Simulation summary

CaHgPb (#194), (10-10)-oriented surface, terminated by a half layer of Ca, with HgPb beneath by r2SCAN meta-GGA -> work function 2.72 eV